Computed values

According to r2SCAN with HSE06 band edges, Cr3Ge/InGaAs2(001) (remark: this method failed its lab check) has an n-type barrier height of -0.04 eV and a p-type barrier height of 0.56 eV.

At the HSE level, the interface of NiGe(001) on Ge(001) (remark: an idealized interface; the same calculation in r2SCAN failed its lab check) shows an electron SBH of 0.73 eV and a p-type Schottky barrier height of 0.01 eV.

According to r2SCAN+rVV10 with HSE06 band edges, I4/mcm W5Si3(110) on P3121 Te(10-10) (remark: this method failed a lab check: a barrier's change between two metals on one substrate) has an n-type barrier height of 0.37 eV and a p-type barrier height of 0.04 eV.

At the r2SCAN+rVV10 with HSE06 band edges level, a hexagonal Re(0001) contact to rhombohedral AgScO2(0001) (remark: this method failed a lab check: a barrier's change between two metals on one substrate) shows an n-type barrier height of 2.92 eV and a p-type barrier height of 0.604 eV.

According to r2SCAN+rVV10 with HSE06 band edges, the Cr(110)/Ga2O3(0001) (corundum type) interface has an n-type barrier height of 1.25 eV.

According to r2SCAN with hybrid band edges, a-Sc0.8Zn0.2O1.4 deposited on 4H-SiC (remark: a learned potential made the glass; this method failed a lab check: barrier for electrons) has an electron injection barrier of 0.344 eV.

According to r2SCAN+rVV10 with HSE06 band edges, monolayer WSi2N4 on 1T-TaS2 (remark: this method failed a lab check: a barrier's change between two contacts, against spectra) has an n-type barrier height of 2.168 eV and a p-type barrier height of 0.526 eV.

At the r2SCAN+rVV10 with HSE06 band edges level, a rhombohedral Zr3O(0001) contact to rhombohedral MgAl2Se4(0001) (remark: this method failed a lab check: a barrier's change between two metals on one substrate) shows an n-type barrier height of 0.173 eV and a p-type barrier height of 1.79 eV.

According to r2SCAN+rVV10 with HSE06 band edges, a cubic V3Sb(100) contact to tetragonal KAlF4(001) (remark: this method failed a lab check: a barrier's change between two metals on one substrate) has an n-type barrier height of 2.59 eV and a p-type barrier height of 7.11 eV.

At the r2SCAN+rVV10 with HSE06 band edges level, P63/mmc Cr2AlC(0001) on Aea2 Si2CN4(100) (remark: this method failed a lab check: a barrier's change between two metals on one substrate) shows an n-type barrier height of 2.92 eV and a p-type barrier height of 2.85 eV.

According to r2SCAN+rVV10 with HSE06 band edges, a cubic Au(110) contact to rhombohedral BaGeF6(11-20) (remark: this method failed a lab check: a barrier's change between two metals on one substrate) has an n-type barrier height of 2.67 eV and a p-type barrier height of 5.89 eV.

According to r2SCAN with HSE06 band edges, Mo2B/β-Ga2O3(001) (remark: this method failed its lab check) has an n-type barrier height of 0.41 eV and a p-type barrier height of 3.77 eV.

At the r2SCAN+rVV10 with HSE06 band edges level, a hexagonal CrSb(0001) contact to rhombohedral Al2O3(0001) (remark: this method failed a lab check: a barrier's change between two metals on one substrate) shows an n-type barrier height of 3.87 eV and a p-type barrier height of 4.32 eV.

According to r2SCAN+rVV10 with HSE06 band edges, 1L-ZrNCl on a ZrTe2 electrode (remark: this method failed a lab check: a barrier's change between two contacts, against spectra) has an n-type barrier height of 0.416 eV and a p-type barrier height of 2.47 eV.

According to r2SCAN+rVV10 with HSE06 band edges, 1L-ZrS2 on a Pt(110) electrode (remark: the sheet didn't stay whole; this method failed a lab check: a barrier's change between two contacts, against spectra) has an n-type barrier height of 0.703 eV and a p-type barrier height of 1.283 eV.

At the r2SCAN+rVV10 with HSE06 band edges level, the Pt(111)/Si-terminated X1 oxyorthosilicate-structured La2SiO5(010) interface shows an n-type barrier height of 3.19 eV.

According to r2SCAN+rVV10 with HSE06 band edges, the Hf(0001)/HfO2(101) (tetragonal zirconia type) interface has an n-type barrier height of 1.38 eV. Experimentally, Hf on HfO2 has a Schottky barrier for electrons of 2.15 eV (passive or anodic film on its parent metal, in electrolyte, internal photoemission).

According to r2SCAN+rVV10 with HSE06 band edges, a monoclinic Sr2Ru3O10(110) contact to hexagonal MoTe2(0001) (remark: this method failed a lab check: a barrier's change between two metals on one substrate) has an n-type barrier height of 0.878 eV and a p-type barrier height of 0.330 eV.

According to r2SCAN+rVV10 with HSE06 band edges, Pm-3m Ni3Si(100) on I41/a SrZnF4(001) (remark: this method failed a lab check: a barrier's change between two metals on one substrate) has an n-type barrier height of 1.48 eV and a p-type barrier height of 6.18 eV.

According to r2SCAN+rVV10 with HSE06 band edges, a cubic LiZn(100) contact to orthorhombic PbZrO3(001) (remark: this method failed a lab check: a barrier's change between two metals on one substrate) has an n-type barrier height of 0.278 eV and a p-type barrier height of 3.26 eV.

At the r2SCAN+rVV10 with HSE06 band edges level, a cubic CoSi2(111) contact to rhombohedral NaNO3(0001) (remark: this method failed a lab check: a barrier's change between two metals on one substrate) shows an n-type barrier height of 1.55 eV and a p-type barrier height of 3.58 eV.

At the r2SCAN with HSE06 band edges level, Sc3Si5/c-BN(001) (remark: this method failed its lab check) shows an n-type barrier height of 3.10 eV and a p-type barrier height of 2.68 eV.

At the r2SCAN with HSE06 band edges level, LaGe/O-terminated diamond(110) (remark: this method failed its lab check) shows an n-type barrier height of 3.17 eV and a p-type barrier height of 2.12 eV.

According to r2SCAN with HSE06 band edges, RuB2/6H-SiC(000-1) (remark: this method failed its lab check) has an n-type barrier height of 0.99 eV and a p-type barrier height of 1.92 eV.

At the r2SCAN+rVV10 with HSE06 band edges level, the In(101)/matlockite-structured LaOBr(001) interface shows an n-type barrier height of 1.25 eV.

At the r2SCAN with HSE06 band edges level, Ti5Sn3/Si(111) (remark: this method failed its lab check) shows an n-type barrier height of 0.31 eV and a p-type barrier height of 0.80 eV.

At the r2SCAN+rVV10 with HSE06 band edges level, a trigonal Sb2Te(0001) contact to orthorhombic Bi2MoO6(100) (remark: this method failed a lab check: a barrier's change between two metals on one substrate) shows an n-type barrier height of 0.0695 eV and a p-type barrier height of 2.98 eV.

According to r2SCAN+rVV10 with HSE06 band edges, a cubic NdSe(100) contact to cubic GaAs(100) (remark: this method failed a lab check: a barrier's change between two metals on one substrate; 4f levels left out) has an n-type barrier height of 0.688 eV and a p-type barrier height of 0.617 eV.

At the r2SCAN with HSE06 band edges level, Ho/AlGaN2(10-10) (remark: this method failed its lab check; 4f levels left out) shows an n-type barrier height of 1.52 eV and a p-type barrier height of 2.66 eV.

At the r2SCAN+rVV10 with HSE06 band edges level, 1L-α-In2Se3 (tetrahedral In down) on a Pt(110) electrode (remark: the sheet didn't stay whole; this method failed a lab check: a barrier's change between two contacts, against spectra) shows an n-type barrier height of 0.114 eV and a p-type barrier height of 1.42 eV.

According to r2SCAN+rVV10 with HSE06 band edges, a hexagonal VB2(10-11) contact to hexagonal ZnS(10-10) [4H polytype] (remark: this method failed a lab check: a barrier's change between two metals on one substrate) has an n-type barrier height of 1.90 eV and a p-type barrier height of 1.54 eV.

According to r2SCAN with HSE06 band edges, FeGe on Ge(001) has an n-type barrier height of 0.582 eV and a p-type barrier height of 0.0710 eV.